Computed values

AuEuP (P6_3/mmc, no. 194) by r2SCAN → log moment slope with log volume 0.02, hydrostatic bulk modulus 73.6 GPa